First-principles data

At the PET-OMat-S (machine-learned potential) level, Hg2Mg2SSe3 (R3m) shows a conventional cell volume (hexagonal axes) of 668.4 Å³ and a number of atoms in the cell of 24. At the GGA-PBEsol level, In7Si (P21/m) shows a unit cell volume of 1642 Å³ and a number of atoms in the cell of 64. According to SevenNet-0 (machine-learned potential), Co7GeSi6 (P4/mmm) has a conventional cell volume (Z = 1) of 154.2 Å³. According to PET-OMAD-S (machine-learned potential), cadmium phosphide (CdP2) (I4122) has a volume of the conventional unit cell of 261.3 Å³ and a number of formula units Z of 4. According to r2SCAN+rVV10, Cs2Ca2BiSb (P4mm) has a cell volume V (Z = 1) of 260.9 Å³ and a volume per atom of 43.49 Å³. At the r2SCAN+rVV10 level, MnTaS4 (C2/m) shows a unit cell volume of 235.1 Å³, a number of atoms in the cell of 12 and a volume per atom of 19.59 Å³. According to N12, VNi5 intermetallic (Cmmm) has a unit cell volume of 127.9 Å³ and a number of atoms in the cell of 12. At the r²SCAN level, nickel gold antimonide (NiAu2Sb6) (P-31m) shows a unit cell volume of 222.9 Å³ and a number of formula units Z of 1. According to AM05, γ-Ge3N4 (Fd-3m) has a cell volume V of 555.5 Å³ and a number of atoms in the cell of 56. At the PET-OMat-S (machine-learned potential) level, YCo2P2 (Fmmm) shows a unit cell volume (Z = 4) of 276.6 Å³ and a volume per atom of 13.83 Å³. At the MACE-MPA-0 (machine-learned potential) level, AlGa5P5As (Cm) shows a conventional cell volume (24 atoms) of 509.4 Å³ and a volume per atom of 21.22 Å³. At the GGA-PBE level, In2AlP3 (P3m1) shows a unit cell volume (6 atoms) of 146.4 Å³ and a volume per atom of 24.39 Å³. According to r²SCAN, scandium manganese silicide (Sc3Mn2Si3) (Cmcm) has a conventional cell volume (32 atoms) of 541.4 Å³. According to r²SCAN, Ra2SiO4 (Pnma) has a cell volume V of 480.8 Å³, a number of formula units Z of 4 and a volume per atom of 17.17 Å³. According to r²SCAN, In4Ba5Te4S7 (Imm2) has a volume of the unit cell of 1294 Å³ and a number of atoms in the cell of 40. At the r2SCAN+rVV10 level, GeRu2O7 (C2221) shows a cell volume (40 atoms) of 402.8 Å³ and a volume per atom of 10.07 Å³.